formula & space group & case & theory & remark & result \\
\hline
tetragonal Ta2VCu & #131 & - & WC & - & mean density of states in a window of roughly ±0.4 eV centred on EF 1.195 states/eV per atom; DOS spin polarization near EF 5.96 %; highest spin magnetic moment among all atomic sites 0.456 Bohr magnetons \\
monoclinic HfMoSn2S8 & #12 & - & LDA & - & mean density of states in a window of roughly ±0.4 eV centred on EF 0.460 states/eV per atom \\
trigonal Ni5AgIn9 & #157 & - & PBEsol & - & mean density of states in a window of roughly ±0.4 eV centred on EF 0.304 states/eV per atom; Hill-averaged shear modulus GH 49.51 GPa; VRH Young's modulus 128.3 GPa; C11 162.3 GPa; C12 84.93 GPa; C13 59.71 GPa \\
NiAs-type AlP & #194 & - & r2SCAN & - & mean density of states in a window of roughly ±0.4 eV centred on EF 0.155 states/eV per atom \\
tetragonal FeNi2W & #123 & - & HSE06 & - & mean density of states in a window of roughly ±0.4 eV centred on EF 0.488 states/eV per atom \\
Pd6AgAu3In2 & Cm & - & PBEsol & - & mean density of states in a window of roughly ±0.4 eV centred on EF 0.297 states/eV per atom; Hill-averaged shear modulus GH 52.18 GPa; VRH Young's modulus 141.9 GPa; νH 0.360; polycrystalline longitudinal sound velocity 4.198 km/s; transverse acoustic velocity vT in polycrystalline form 1.965 km/s \\
orthorhombic AuAg4Ga & #38 & Sn substitutional on Ga (Sn_Ga), 1 in 6 & optB88-vdW & - & mean density of states in a window of roughly ±0.4 eV centred on EF 0.280 states/eV per atom \\
hexagonal AlRh6Si4 & #187 & - & HSE06 & - & mean density of states in a window of roughly ±0.4 eV centred on EF 0.262 states/eV per atom \\
orthorhombic Ti2Rh2Co2ZnAl & #74 & - & MVS & - & mean density of states in a window of roughly ±0.4 eV centred on EF 0.551 states/eV per atom \\
orthorhombic La4PtSeS2 & #74 & Imma order with 62% unlike pairs & HSE06 & - & mean density of states in a window of roughly ±0.4 eV centred on EF 0.515 states/eV per atom \\
monoclinic FeMn2S4 & #8 & - & r2SCAN-L & - & mean density of states in a window of roughly ±0.4 eV centred on EF 0.534 states/eV per atom; highest spin magnetic moment among all atomic sites 3.684 Bohr magnetons \\
cubic LaRhSi & #198 & Ge substitutional on Si (Ge_Si), 1 in 8 & r2SCAN & - & mean density of states in a window of roughly ±0.4 eV centred on EF 0.414 states/eV per atom \\
monoclinic BaCaAgAuBi2 & #12 & - & HSE06 & - & mean density of states in a window of roughly ±0.4 eV centred on EF 0.051 states/eV per atom \\
CrFeCoRu & I-4m2 & 1 + 1 superlattice & OFR2 & doubtful & mean density of states in a window of roughly ±0.4 eV centred on EF 1.028 states/eV per atom; DOS spin polarization near EF 2.77 %; highest spin magnetic moment among all atomic sites 1.937 Bohr magnetons \\
L12 CrPt3 & - & Au substitutional on Pt (Au_Pt), 1 in 24 & HSE06 & - & mean density of states in a window of roughly ±0.4 eV centred on EF 0.688 states/eV per atom; DOS spin polarization near EF 22.87 %; total spin magnetic moment of the cell 27.04 Bohr magnetons; highest spin magnetic moment among all atomic sites 3.447 Bohr magnetons \\
monoclinic WHf3S4Se4 & #8 & Cm order with 33% unlike pairs & PBEsol & - & mean density of states in a window of roughly ±0.4 eV centred on EF 0.244 states/eV per atom; energy relative to the ordered R3m structure -27.67 meV atom⁻¹ \\